Computed values

| compound | method | remark | result |
|---|---|---|---|
| In (101) (I4/mmm)/MoB2 (01-12) (R-3m) interface, fit 4 | r2SCAN+rVV10 | - | work of separation 2.46 J/m²; shortest distance across 2.37 Å; contact potential -0.276 eV |
| Si3N4 (10-10) (P6_3/m)/Ba2TiO4 (001) (P2_1/c) interface | r2SCAN+rVV10 | - | work of separation 2.40 J/m²; shortest distance across 1.68 Å; interface dipole 4.00 eV |
| LuMg (110) (Pm-3m)/SrIn2P2 (0001) (P6_3/mmc) interface, fit 2 | r2SCAN+rVV10 | this method failed a lab check: work of separation | work of separation 2.27 J/m² |
| TiIr3 (110) (Pm-3m)/Pd (110) (Fm-3m) interface, fit 3 | r2SCAN+rVV10 | - | work of separation 5.45 J/m²; shortest distance across 2.68 Å; contact potential -0.119 eV |
| Pnma Co2Si(001) on R-3m B(01-12), fit 2 | r2SCAN+rVV10 | this method failed a lab check: work of separation | work of separation 3.93 J/m² |
| GeO2 (100) (P4_2/mnm)/SrO2 (001) (I4/mmm) interface | r2SCAN+rVV10 | - | work of separation 0.305 J/m²; shortest distance across 2.52 Å; interface dipole 0.487 eV |
| P4/nmm ThOS(001) on P63/mmc WSe2(0001) | r2SCAN+rVV10 | - | work of separation 0.310 J/m²; shortest distance across 3.62 Å; interface dipole 0.0408 eV |
| Ni(111) on HfGeO4(001) (scheelite structure) | r2SCAN+rVV10 | this method failed a lab check: a work of adhesion's change between two substrates | work of separation 1.27 J/m²; work of adhesion (at most twice the metal's surface energy) 1.27 J/m²; contact angle 119 degrees |
| Ni (100) (Fm-3m)/PtAl (100) (P2_13) interface | r2SCAN+rVV10 | - | work of separation 3.84 J/m²; shortest distance across 2.34 Å; contact potential 0.52 eV |
| Mn2Au (001) (I4/mmm)/CoAl (110) (Pm-3m) interface | r2SCAN+rVV10 | - | work of separation 3.43 J/m²; shortest distance across 2.26 Å |
| Imma BaAg2(011) on Fm-3m Ag(111) | r2SCAN+rVV10 | - | work of separation 1.46 J/m²; shortest distance across 2.74 Å; contact potential -2.20 eV |
| MgI2 (0001) (P-3m1)/YCrO3 (110) (Pnma) interface | r2SCAN+rVV10 | - | work of separation 0.29 J/m²; shortest distance across 3.15 Å; interface dipole -0.03 eV |
| Pt(111) on Mg2SiO4(100) (olivine structure) | r2SCAN+rVV10 | this method failed a lab check: a work of adhesion's change between two substrates | work of separation 1.06 J/m²; work of adhesion (at most twice the metal's surface energy) 1.06 J/m²; contact angle 120 degrees |
| Fm-3m Rh(111) on Imma SiB3(110) | r2SCAN+rVV10 | this method failed a lab check: work of separation | work of separation 3.98 J/m² |
| Cu3Au(111) on TaSi2(0001) (C40 structure) | r2SCAN+rVV10 | - | work of separation 3.31 J/m²; work of adhesion (at most twice the metal's surface energy) 3.26 J/m²; contact angle 0 degrees; spacing 1.98 Å |
| ZrO2 (111) (Fm-3m)/InSb (111)A (F-43m) interface | r2SCAN+rVV10 | - | work of separation 0.36 J/m²; shortest distance across 2.69 Å |
| Sn (100) on Sr-terminated SrMoO3 (001) | r2SCAN+rVV10 | - | work of separation 0.97 J/m²; work of adhesion (at most twice the metal's surface energy) 0.97 J/m²; contact angle 51 degrees |
| Cr (110) on Al-terminated Ti2AlC (0001) | r2SCAN+rVV10 | - | work of separation 3.43 J/m²; work of adhesion (at most twice the metal's surface energy) 3.43 J/m²; spacing 2.15 Å |
| PdS (001) (P4_2/m)/Ge (100) (Fd-3m) interface | r2SCAN+rVV10 | - | work of separation 1.59 J/m²; shortest distance across 2.31 Å; interface dipole 0.82 eV |
| LiF (100) (Fm-3m)/BaS (100) (Fm-3m) interface | r2SCAN+rVV10 | - | work of separation 0.354 J/m²; shortest distance across 2.54 Å; interface dipole -0.225 eV |
| Ti5Si4 (001) (P4_12_12)/SrTl (111) (Pm-3m) interface | r2SCAN+rVV10 | - | work of separation 1.82 J/m²; shortest distance across 2.62 Å; contact potential 0.135 eV |
| R-3m Sr2NBr(10-14) on Pnma Sb2Se3(101) | r2SCAN+rVV10 | - | work of separation 0.66 J/m²; shortest distance across 2.00 Å; interface dipole -3.17 eV |
| Ir (111) on YF3 (010) | r2SCAN+rVV10 | this method failed a lab check: a work of adhesion's change between two substrates | work of separation 0.41 J/m²; work of adhesion (at most twice the metal's surface energy) 0.41 J/m²; contact angle 149 degrees |
| Mo (111) (Im-3m)/Bi2Te2Se (0001) (R-3m) interface | r2SCAN+rVV10 | this method failed a lab check: work of separation | work of separation 1.97 J/m² |